{"formula": "Fe2AlC", "sg": "R-3m", "xc": "GGA-PBEsol", "unit cell volume (hexagonal axes) [Å³]": 123.4, "number of atoms in the cell": 12}
{"formula": "EuAg2GeSi", "sg": "I4mm", "xc": "PET-OMat-S (machine-learned potential)", "unit cell volume [Å³]": 204.4, "number of atoms in the cell": 10}
{"formula": "SiO2", "sg": "I41/amd", "xc": "r²SCAN", "unit cell volume [Å³]": 102.5, "number of formula units Z": 4}
{"formula": "BaGd2NiO5", "sg": "Immm", "xc": "r2SCAN+U", "unit cell volume (Z = 2) [Å³]": 253.8, "volume per atom [Å³]": 14.10}